Computed values

1. HfSiTe4 in Cmc21, orthorhombic: r2SCAN+rVV10 exfoliation energy 22.8 meV/Å^2
2. Mg2NaPCl2 in P-3m1, trigonal: r2SCAN+rVV10 calculated density 2.08 g/cc, E_coh per atom 3.41 eV per atom
3. LaPd2Si in Pnma: r2SCAN E_f -0.94 eV per atom
4. As-containing Si(001) at +4% strain in equilibrium with a reservoir of Sb at Δμ = −0.1 eV: VASP (PBE) surface free energy 0.367 J/m², threshold chemical potential for clearing -1.01 eV, distance in Δμ to the closest phase boundary 0.77 eV, segregation energy E_seg -0.452 eV
5. PdKRbAs2 in Cmcm, orthorhombic: HSEsol E_f -0.62 eV per atom
6. CdAg in Pm-3m, cubic: PET-OMAD-S (machine-learned potential) K0 90 GPa
7. Na2FeSiS4 in I222: r2SCAN net magnetic moment μ 0.50 μB/atom
8. ordered HgSe0.5Te0.5 in P3m1, trigonal, ε = +3% along [11-20], all other strain components zero: HSE06 (remark: doubtful: the gap is so narrow that the bands may be crossed or inverted) calculated Eg^dir 0.077 eV
9. beta-cristobalite SiO2 in I-42d: LDA hole conductivity effective mass (directional harmonic mean) 3.172 m₀
10. MgPb3 in Immm: r2SCAN E_f 0.01 eV per atom
11. HgCa4SrBa2 in P4/mmm, tetragonal: r2SCAN calculated density 3.28 g/cc, E_coh per atom 1.98 eV per atom, D(EF) 1.14 per eV per atom
12. AlRbAs2 in Fmmm, orthorhombic: r2SCAN+rVV10 net magnetic moment μ 0.00 μB/atom
13. Sn2BaO3 in R-3m, rhombohedral: r2SCAN effective hole mass mh* along the direction of largest mass 0.57 m₀, energy separation between the highest and second-highest valence bands at the VBM k-point 2.00 eV, minimum energy separation to the next conduction band for states near the CBM 0.00 eV, minimum splitting between the top two valence bands near the VBM 1.91 eV, magnitude of the exchange splitting of the conduction band edge 0.00 eV, absolute VBM offset between spin channels 0.00 eV
14. ordered Ba0.5Sr0.5Pt in P-6m2, hexagonal: r2SCAN+rVV10 calculated density 8.96 g/cc, energy relative to competing phases 16 meV atom⁻¹, E_coh per atom 4.94 eV per atom, D(EF) 0.23 per eV per atom
15. Ca2TiSiO6 in P21/c: r2SCAN static εr 31.8
16. Zr2Mn2TlAl in Cmcm: r2SCAN mean atomic volume 18.6 A^3/atom
17. Ag2K2BH4 in R3m, rhombohedral: r2SCAN+rVV10 calculated density 3.26 g/cc, energy relative to competing phases 77 meV atom⁻¹, E_coh per atom 2.88 eV per atom, D(EF) 0.06 per eV per atom
18. BeZn2AsP in R3m: r2SCAN calculated density 4.56 g/cc, energy relative to competing phases 84 meV atom⁻¹, E_coh per atom 2.78 eV per atom, D(EF) 0.10 per eV per atom
19. KInTe2 in I-4m2: r2SCAN calculated band gap Eg 0.95 eV
20. CaCo2Ge2 in I4/mmm: r2SCAN calculated density 6.32 g/cc, energy relative to competing phases -58 meV atom⁻¹, E_coh per atom 4.26 eV per atom, D(EF) 0.33 per eV per atom
21. hexagonal lithium strontium phosphate in P63, hexagonal: HSE06 net magnetic moment μ 0.00 μB/atom
22. Sn2Pt5Ir in I4mm, tetragonal, (116) facet: r2SCAN surface formation energy 1.22 J/m²
23. K2NbO3(OH) in Pm: r2SCAN mean atomic volume 13.5 A^3/atom
24. BN (boron nitride) in Fmm2, orthorhombic: rev-vdW-DF2 longest N bond length in the first coordination shell 1.450 Å